DFT results

Compound	Symmetry	Functional	Remark	Magnetic moment per atom [μ_B/atom]
Sr4Fe4O11 (strontium iron oxide)	Cmmm	r²SCAN+U	-	0.00
K6O7Si2	R-3	PBEsol	-	0.00
dinickel boride	Fm-3m	r2SCAN	-	0.00
Sc3CuAu2Al3 intermetallic	P-62m	r2SCAN	-	0.00
ClCoO4Sr3	P4mm	r²SCAN+U	-	0.00
ice XIc (water)	-	r²SCAN+rVV10	-	0.00
UTaO4	R-3m	r²SCAN+U	the magnetic order is undecided	0.50
HfMn3Rh4	Cmmm	r2SCAN	-	1.70